{"formula": "trigonal Al₇Ag₂", "sg": "No. 162", "xc": "r²SCAN", "energy above the hull (EAH) [meV/atom]": 30, "E_coh [eV per atom]": 3.42, "N(EF) [per eV per atom]": 0.36, "Sommerfeld parameter γ from the bare DOS at EF [mJ/(mol K²)]": 7.74, "volumetric mass density [g/cc]": 4.59}
{"formula": "orthorhombic Bi₅ZnK₆", "sg": "No. 59", "xc": "r²SCAN+rVV10", "energy above the hull (EAH) [meV/atom]": 0.0, "E_coh [eV per atom]": 2.13, "N(EF) [per eV per atom]": 0.21, "Sommerfeld parameter γ from the bare DOS at EF [mJ/(mol K²)]": 6.0, "volumetric mass density [g/cc]": 4.67, "formation energy E_f calculated with spin–orbit coupling (SOC) [eV per atom]": -0.477}
{"formula": "orthorhombic Cu₃Sc₂Y₃", "sg": "No. 71", "xc": "r²SCAN", "energy above the hull (EAH) [meV/atom]": 45, "E_coh [eV per atom]": 4.17, "N(EF) [per eV per atom]": 0.85, "Sommerfeld parameter γ from the bare DOS at EF [mJ/(mol K²)]": 16.00, "volumetric mass density [g/cc]": 5.22}
{"formula": "tetragonal Pd₈Sc₂As", "sg": "No. 123", "xc": "r²SCAN", "energy above the hull (EAH) [meV/atom]": 0.0, "E_coh [eV per atom]": 4.77, "N(EF) [per eV per atom]": 0.21, "Sommerfeld parameter γ from the bare DOS at EF [mJ/(mol K²)]": 5.5, "volumetric mass density [g/cc]": 9.67}
{"formula": "tetragonal In₂Pd₃Zr", "sg": "No. 123", "xc": "r²SCAN", "energy above the hull (EAH) [meV/atom]": 80, "E_coh [eV per atom]": 4.42, "N(EF) [per eV per atom]": 0.27, "Sommerfeld parameter γ from the bare DOS at EF [mJ/(mol K²)]": 3.84, "volumetric mass density [g/cc]": 9.80}
{"formula": "Sc3PtZn2", "sg": "P-3m1", "xc": "r²SCAN", "energy above the hull (EAH) [meV/atom]": 0.0, "E_coh [eV per atom]": 4.19, "N(EF) [per eV per atom]": 0.64, "Sommerfeld parameter γ from the bare DOS at EF [mJ/(mol K²)]": 9.06, "volumetric mass density [g/cc]": 7.06, "formation energy E_f calculated with spin–orbit coupling (SOC) [eV per atom]": -0.736}
{"formula": "tetragonal Cr₂YSi₂C", "sg": "No. 123", "xc": "r²SCAN", "energy above the hull (EAH) [meV/atom]": 21, "E_coh [eV per atom]": 5.13, "N(EF) [per eV per atom]": 0.43, "Sommerfeld parameter γ from the bare DOS at EF [mJ/(mol K²)]": 6.06, "volumetric mass density [g/cc]": 5.20}
{"formula": "orthorhombic Al₅Co₆W", "sg": "No. 65", "xc": "r²SCAN", "energy above the hull (EAH) [meV/atom]": 25, "E_coh [eV per atom]": 4.95, "N(EF) [per eV per atom]": 0.34, "Sommerfeld parameter γ from the bare DOS at EF [mJ/(mol K²)]": 9.6, "volumetric mass density [g/cc]": 7.82, "formation energy E_f calculated with spin–orbit coupling (SOC) [eV per atom]": -0.421}